DFT results

Q: What does SevenNet-0 (machine-learned potential) give for Cu₂InScSe₃S [P1]?
A: The Hill-averaged shear modulus GH is 13.88 GPa, the Young's modulus (Voigt–Reuss–Hill average) is 38.24 GPa, the isotropic Poisson ratio (VRH) is 0.378, the longitudinal sound velocity vl (polycrystalline) is 3.859 km s⁻¹, the transverse elastic wave velocity in the polycrystal is 1.711 km s⁻¹ and the θD from elastic constants is 198.4 K.

Q: What does MACE-MPA-0 (machine-learned potential) give for LaSrMg₄ [F-43m]?
A: The Hill-averaged shear modulus GH is 18.87 GPa, the Young's modulus (Voigt–Reuss–Hill average) is 46.21 GPa, the elastic constant C11 is 52.20 GPa, the elastic constant C12 is 15.85 GPa, the elastic constant C44 is 19.34 GPa and the isotropic Poisson ratio (VRH) is 0.225.

Q: What does MACE-MPA-0 (machine-learned potential) give for BeHg₄SSe₄ [R3m]?
A: The Hill-averaged shear modulus GH is 13.35 GPa, the Young's modulus (Voigt–Reuss–Hill average) is 36.61 GPa, the elastic constant C11 is 62.19 GPa, the elastic constant C12 is 37.47 GPa, the elastic constant C13 is 33.26 GPa and the elastic constant C33 is 98.16 GPa.

Q: What does PBEsol give for YNbS₄ [C2/c]?
A: The Hill-averaged shear modulus GH is 33.61 GPa, the Young's modulus (Voigt–Reuss–Hill average) is 88.61 GPa, the isotropic Poisson ratio (VRH) is 0.318, the longitudinal sound velocity vl (polycrystalline) is 5.535 km s⁻¹, the transverse elastic wave velocity in the polycrystal is 2.857 km s⁻¹ and the θD from elastic constants is 346.1 K.

Q: What does PET-OMat-S (machine-learned potential) give for AgCo2Al3 [P4/mmm]?
A: The Hill-averaged shear modulus GH is 64.00 GPa, the Young's modulus (Voigt–Reuss–Hill average) is 164.8 GPa, the elastic constant C11 is 224.5 GPa, the elastic constant C12 is 84.52 GPa, the elastic constant C13 is 102.1 GPa and the elastic constant C33 is 152.7 GPa.

Task: estimate the PBEsol result for NaCuS [P-6m2].
Answer: Hill-averaged shear modulus GH 25.92 GPa, Young's modulus (Voigt–Reuss–Hill average) 66.80 GPa, elastic constant C11 150.2 GPa, elastic constant C12 72.10 GPa and elastic constant C13 14.30 GPa

Task: estimate the MACE-MPA-0 (machine-learned potential) result for CaPb₂Te₃ [Immm] (cell parameters taken from CaSn₂Te₃).
Answer: Hill-averaged shear modulus GH 23.42 GPa, Young's modulus (Voigt–Reuss–Hill average) 59.90 GPa, isotropic Poisson ratio (VRH) 0.279, longitudinal sound velocity vl (polycrystalline) 3.310 km s⁻¹, transverse elastic wave velocity in the polycrystal 1.832 km s⁻¹ and θD from elastic constants 189.1 K

Task: estimate the PET-MAD-S 1.6 (machine-learned potential) result for TaTiGe [Fmmm].
Answer: Hill-averaged shear modulus GH 86.71 GPa, Young's modulus (Voigt–Reuss–Hill average) 219.2 GPa, isotropic Poisson ratio (VRH) 0.264, longitudinal sound velocity vl (polycrystalline) 5.155 km s⁻¹, transverse elastic wave velocity in the polycrystal 2.920 km s⁻¹ and θD from elastic constants 380.4 K

Q: What does MACE-MPA-0 (machine-learned potential) give for Zr₂Hf₂CoIrSi₄ [C222]?
A: The Hill-averaged shear modulus GH is 61.79 GPa, the Young's modulus (Voigt–Reuss–Hill average) is 164.8 GPa, the isotropic Poisson ratio (VRH) is 0.333, the longitudinal sound velocity vl (polycrystalline) is 5.243 km s⁻¹, the transverse elastic wave velocity in the polycrystal is 2.623 km s⁻¹ and the θD from elastic constants is 342.8 K.

Q: What does PET-OMat-S (machine-learned potential) give for NiAgSn₆ [R-3]?
A: The Hill-averaged shear modulus GH is 11.16 GPa, the Young's modulus (Voigt–Reuss–Hill average) is 31.24 GPa, the elastic constant C11 is 77.56 GPa, the elastic constant C12 is 55.78 GPa, the elastic constant C13 is 44.62 GPa and the elastic constant C33 is 50.16 GPa.

Q: What does PBEsol give for ordered PbSe₀.₈Te₀.₂ [C2/m]?
A: The Hill-averaged shear modulus GH is 29.13 GPa, the Young's modulus (Voigt–Reuss–Hill average) is 73.50 GPa, the isotropic Poisson ratio (VRH) is 0.262, the longitudinal sound velocity vl (polycrystalline) is 3.283 km s⁻¹ and the transverse elastic wave velocity in the polycrystal is 1.866 km s⁻¹.

Task: estimate the SevenNet-0 (machine-learned potential) result for Sn₇S₃SeTe₃ [R3m].
Answer: Hill-averaged shear modulus GH 12.47 GPa, Young's modulus (Voigt–Reuss–Hill average) 33.22 GPa, elastic constant C11 60.62 GPa, elastic constant C12 23.96 GPa, elastic constant C13 26.26 GPa and elastic constant C33 33.88 GPa